With DFT (LDA), we obtain for ScB₃N₄ in P4̄3m, No. 215 (P4̄2m configuration) (remark: doubtful: a label or description may not fit the structure that was computed) a relative energy E_rel (reference: P4̄3m ordering) of 0.000 meV/atom.